First-principles data

At the HSE06 level, the F_O–N_O pair in hafnon (HfSiO4) (remark: F_O–N_O(+5) may not be converged; the host may rearrange around F_O–N_O(+5); shallow levels aren't counted) shows a highest stable charge state of 5 e.